DFT results

monoclinic HgPb2S2I2 in C2/m, no. 12
functional: LDA
bulk modulus: 33 GPa

Al2S3 in Imm2
functional: PET-OMAD-S (machine-learned potential)
remark: without LO-TO splitting
highest zone-center phonon frequency: 493 cm-1

CeGdO2S in P3m1
functional: r²SCAN
magnetisation: 0.77 T

tetragonal AlInCu in P4/nmm, no. 129
functional: r²SCAN
volume: 18.1 Å³/atom

monoclinic C4H10Se in P2_1, no. 4, pressurized to 4 GPa
functional: r2SCAN+D3(BJ)
hole mass (harmonic mean over directions): 2.957 m_e

cubic cadmium selenide (110) on a cubic ZrCoBi(110) substrate
functional: r2SCAN+rVV10
work of separation: 1.66 J/m²
shortest distance across: 2.40 Å
interface dipole: 0.48 eV

ilmenite-type ZnGeO3 in R-3
functional: r2SCAN shifted to the HSE06 gap
refractive index at 589 nm (across c): 1.95
refractive index at 589 nm (along c): 1.93

tetragonal Ti2ScYGe2 in P4mm, no. 99
functional: r²SCAN
largest spin moment within a sphere: 0.71 μB

AgV(SO4)2 in R-3
functional: r2SCAN+U
Curie temperature: 2.0 K
mean field temperature: 3.7 K
Curie Weiss temperature: 3.7 K
magnon bandwidth: 1.4 meV
spin wave stiffness: 1.6 meV Å²
exchange stiffness: 0.01 pJ/m

rhombohedral Zn2AgCa in R-3m, no. 166
functional: r²SCAN
resistivity times mean free path, ρλ (in the basal plane): 9.716 10⁻¹⁶ Ω m²
resistivity times mean free path, ρλ (along c): 17.14 10⁻¹⁶ Ω m²

2H-MoS2 in P63/mmc, interstitial Mo
functional: r2SCAN+rVV10 with HSE06 band edges
remark: further charges may be stable
transition level above valence band (-1/-2): 1.40 eV
transition level below conduction band (-1/-2): 0.07 eV

hexagonal Ir3Rh3Ni in P6_3/m, no. 176
functional: r²SCAN
field gradient Vzz (Ni): 0.29 ×10²¹ V/m²
field gradient's asymmetry (Ni): 0.00
quadrupole coupling size (Ni): 1.15 MHz
highest NQR line (Ni): 0.574 MHz
field gradient Vzz (Rh): -0.75 ×10²¹ V/m²
field gradient's asymmetry (Rh): 0.13

monoclinic HfO2 in P21/c, C on O's site next to La on Hf's site
functional: r²SCAN
lowest energy found relative to the nearest pair (charge -3, 3.84 Å apart): -0.67 eV
lowest energy found relative to the nearest pair (charge -3, 4.02 Å apart): -0.48 eV
lowest energy found relative to the nearest pair (charge -3, 4.24 Å apart): -0.43 eV
lowest energy found relative to the nearest pair (charge -3, 4.36 Å apart): -0.48 eV
lowest energy found relative to the nearest pair (charge -3, 4.45 Å apart): -0.40 eV
lowest energy found relative to the nearest pair (charge -3, 4.49 Å apart): -0.24 eV

monoclinic AgTeO3 in P2_1/m, no. 11, missing O atom, Wyckoff position 4f (0.26, 0.06, 0.72), chemical potentials set by the host's decomposition products
functional: r2SCAN with HSE06 band edges
formation energy with Fermi level at valence band top (charge 0): 1.10 eV
formation energy with Fermi level at valence band top (charge -1): 3.36 eV
formation energy with Fermi level at valence band top (charge -2): 4.62 eV

L10 FePt in P4/mmm, at 8 GPa
functional: GGA-PBEsol
change in volume: -3.090 %

orthorhombic La4KTe5 in Immm, no. 71
functional: r2SCAN+rVV10
absorption of a small sphere in water (400 to 700 nm): 8.9 μm²/μm³
absorption of a small sphere in water (700 to 1350 nm): 20 μm²/μm³

tetragonal Y2VO8As in I-4m2, no. 119
functional: r²SCAN
distance to the next valence band: 0.05 eV

trigonal GaAlAg2S4 in P3m1, no. 156, 2/2 superlattice
functional: HSE
density: 4.896 g/cm³
mean distance to the nearest neighbour: 2.429 Å
lattice constant a: 3.547 Å
lattice constant c: 27.43 Å
mean distance from Al to its 6 nearest neighbours: 2.429 Å
mean distance from Ga to its 6 nearest neighbours: 2.455 Å

hcp Gd in P63/mmc
functional: r²SCAN
computed band gap: 0.00 eV
lab value: band gap = 0 eV (α, a metal, no gap)

monoclinic Na5SiP3 in P2_1/c, no. 14
functional: r²SCAN
computed band gap: 1.66 eV

orthorhombic CdCaSrF6 in Imm2, no. 44
functional: r²SCAN
formation energy: -3.65 eV/atom

silica(001) [P4_12_12] on a cubic lead selenide (100) substrate
functional: r2SCAN+rVV10
shortest distance across: 2.23 Å

As12Ge10Te78 glass
functional: r2SCAN+D3
remark: a learned potential made the glass
formation energy: 0.096 eV/atom

α-quartz SiO2, Mg-Al pair (Mg_{Si}–Al_{Si})
functional: PBE0
remark: the host may rearrange around Al_Si–Mg_Si(+2); the host may rearrange around Al_Si–Mg_Si(+1)
transition level above valence band (+2/+1): 0.61 eV